Calculated properties

Ti2GaN [P63/mmc] by optPBE-vdW -> density of states within about 0.4 eV of the Fermi energy 0.448 states/eV per atom
Ti4GeSi3 [P21/m], at 600 K by r2SCAN (remark: metallic, and in good metals electrons carry most of the heat; by r2SCAN, their part is 29 W/(m K) at 300 K; the lattice part leaves out scattering by electrons, so may be too high) -> lattice thermal conductivity along the a axis 9.1 W/m-K, b-direction phonon thermal conductivity k$_{ph}$ 9.4 W/m-K, c-axis lattice thermal conductivity 7.0 W/m-K